tetragonal CsPu₂Cl₈ (P4/mmm); r²SCAN+rVV10; net moment 0.82 μB/atom
orthorhombic Mn₂Pd₂Pt (Immm); DFT-r2SCAN; net moment 0.00 μB/atom